Computed values

[r²SCAN+rVV10] C15H19ClO3 in P-1: m*_DOS (electrons) = 9.3 m_0, conduction-band effective DOS at 300 K = 7.1e+20 cm^-3, energy offset of the second conduction band from the first = 0.04 eV, m_dh* = 15 m_0, effective valence band density of states (300 K) = 1.4e+21 cm^-3, energy separation between the two highest valence bands = 0.03 eV
[r²SCAN] Ca2Pd3AgAs4 in P-4m2: hyperbolic bandwidth = 0.00 eV, absorptive part ε_2 of the interband dielectric function averaged from 800 to 2500 nm = 39
[r²SCAN] Zr6Rh5Pt in Immm: hyperbolic bandwidth = 0.00 eV, absorptive part ε_2 of the interband dielectric function averaged from 800 to 2500 nm = 42
[r²SCAN] Ca3Ni2Ga9 in Immm: intensity reflection coefficient at 450 nm = 54 %, intensity reflection coefficient at 550 nm = 55 %, intensity reflection coefficient at 633 nm = 59 %, intensity reflection coefficient at 650 nm = 59 %
[HSE06+BSE] SrGeP2O8 in C2/m: electron–hole binding energy of the lowest direct excitonic state = 1.228 eV, optical reflectivity at a wavelength of 589 nm = 7.468 %, refractive index at 589 nm = 1.752
[r²SCAN] YScAl6 in P-6m2: resistivity × MFP, worst axis = 18.8 ×10⁻¹⁶ Ω m²
[r²SCAN+rVV10] MgMoO4 in C2/c: magnesium electric field gradient (V_zz) = 0.94 ×10²¹ V/m², electric field gradient asymmetry η at the magnesium nucleus = 0.32, absolute value of eQV_zz/h at the magnesium nucleus = 4.52 MHz, highest zero-field quadrupole resonance frequency of the Mg nuclei = 1.33 MHz, molybdenum electric field gradient (V_zz) = 13.2 ×10²¹ V/m², electric field gradient asymmetry η at the molybdenum nucleus = 0.47
[r²SCAN+rVV10] Sr4As2Te in Fd-3m: energy above the hull (EAH) = 102 meV per atom, E_coh = 3.79 eV/atom, density = 3.63 g/cm^3, energy of formation including the spin-orbit interaction = -1.448 eV/atom
[r²SCAN] ZrPd6Pt5 in Immm: occupation n_4d per Zr atom = 2.8, zirconium 4d band centre (filled states only, Fermi level at zero) = -3.35 eV, occupation n_4d per Pd atom = 9.3, palladium 4d band centre (filled states only, Fermi level at zero) = -2.83 eV, occupation n_5d per Pt atom = 9.0, platinum 5d band centre (filled states only, Fermi level at zero) = -3.03 eV
[r²SCAN+rVV10] minium (Pb3O4), P_O (site 1 of 2), 1-in-16 replacement (remark: doubtful): calculated widest gap in the density of states around E_F = 0.594 eV; vs experiment: undoped Pb3O4 (red lead, P42/mbc): band gap 2.25 eV
[r²SCAN] Mn3CoAl4 in P4/mmm, Al and Mn on each other's sites, charge: 0: close anti-site pair energy = 1.00 eV
[r²SCAN] Hf2ON2 in P1: elastic constant C45 = 8.5 GPa, elastic constant C46 = 0.8 GPa, elastic constant C56 = -0.2 GPa
[r²SCAN] Hf2Rh2BiSb in Pm: energy above the hull (EAH) = 1 meV per atom, E_coh = 5.63 eV/atom, density = 11.74 g/cm^3, energy of formation including the spin-orbit interaction = -0.870 eV/atom
[r²SCAN] BaSr5Zn6 in Cmmm: N(E_F) = 0.65 per eV per atom
[r²SCAN] LaMnSbO in P4/nmm, T/K = 300: a-axis lattice thermal conductivity = 7.7 W m-1 K-1, κ_ph ∥ b = 7.7 W m-1 K-1, phonon thermal conductivity parallel to c = 3.6 W m-1 K-1
[r²SCAN+rVV10] PdAsTe4 in P2/m: resistivity × MFP, worst axis = 25.4 ×10⁻¹⁶ Ω m²